PBEsol predicts that Pb3Cd2Sn3S8 [Cm] has a unit cell volume (Z = 2) of 749.5 Å³ and a volume per atom of 23.42 Å³.

r2SCAN+D3(BJ) gives Zn3Pt2Sr [P6/mmm, #191] a unit cell volume of 108.0 Å³, a number of formula units Z of 1 and a volume per atom of 17.99 Å³.

PBEsol gives ZrS [F-43m] a unit cell volume (Z = 4) of 183.8 Å³.

r2SCAN+U predicts that VFe2O5 [P-1, #2] has a unit cell volume of 196.2 Å³, a number of atoms in the cell of 16 and a volume per atom of 12.26 Å³.

PBEsol gives MoRh2Cu [Pmmm] a unit cell volume of 53.74 Å³ and a number of atoms in the cell of 4.

optB88-vdW+U gives Zn2MgSe2Te [Imm2, #44] a unit cell volume of 314.1 Å³ and a number of formula units Z of 2.

PBEsol predicts that cubic perovskite ZrSrO3 has a unit cell volume (Z = 1) of 70.15 Å³.

PET-MAD-S 1.6 (machine-learned potential) predicts that pyrite-type SnO2 [Pa-3, #205] has a unit cell volume (Z = 4) of 132.5 Å³ and a volume per atom of 11.04 Å³.